crystal; space group; method; result
tetragonal K2HgGeS4; I-42m; HSEsol; "cell volume (Z = 2) 385.3 Å³; volume per atom 24.08 Å³"
monoclinic Cd4ZnTe5; Cm; MACE-MPA-0 (machine-learned potential); "volume of the unit cell 705.0 Å³; number of atoms in the cell 20"
monoclinic Rb2Zn10P3I13; Cm; r2SCAN+rVV10; conventional cell volume (56 atoms) 1837 Å³
rhombohedral PBr3; R-3; r2SCAN+D4; "volume of the conventional unit cell (hexagonal axes) 817.2 Å³; number of formula units Z 6"
defect chalcopyrite ZnGa2Se4; I-4; PET-OMAD-S (machine-learned potential); "volume of the conventional unit cell (Z = 2) 329.1 Å³; volume per atom 23.51 Å³"
trigonal CoAu2Te5; P-3m1; r2SCAN+rVV10; "unit cell volume 196.4 Å³; number of atoms in the cell 8"
monoclinic Ag2Hg2InV3O12; Cc; r²SCAN; "unit cell volume 1112 Å³; number of atoms in the cell 80"
tetragonal Ba2FeSnO6; P4/mmm; MACE-MPA-0 (machine-learned potential); "cell volume V (10 atoms) 139.0 Å³; volume per atom 13.90 Å³"
tetragonal BaLa2SiN4; I-42d; r²SCAN; "unit cell volume 523.2 Å³; number of atoms in the cell 32"
hexagonal CaIn2Bi2; P63/mmc; HSE; "unit-cell volume 344.1 Å³; number of atoms in the cell 10"
cubic Laves phase ScIr2; -; PET-OMat-S (machine-learned potential); "conventional cell volume 406.3 Å³; number of atoms in the cell 24; volume per atom 16.93 Å³"
B20 CoGe; P213; PW91; cell volume V (Z = 4) 100.9 Å³
tetragonal RbMnAs; P4/nmm; r2SCAN+rVV10; volume of the conventional unit cell (6 atoms) 156.7 Å³
tetragonal Ba3Mg4Cd2As6; I4/mmm; HSE06+D3; conventional cell volume (30 atoms) 730.8 Å³
orthorhombic RbBeBr3; Immm; r2SCAN+rVV10; "volume of the unit cell 598.8 Å³; number of formula units Z 4"
trigonal Mg2SiO4; P-3m1; SevenNet-0+D3(BJ) (machine-learned potential); "unit cell volume 146.3 Å³; number of atoms in the cell 14; volume per atom 10.45 Å³"